TiMoNi4Ag2 (P-4m2, #115) / HSE06 hybrid DFT / cell volume 109.1 Å³ / number of formula units Z 1